Calculated properties

According to r²SCAN+rVV10, K3SiPo3 [No. 15] has a bulk modulus B_0 of 14 GPa.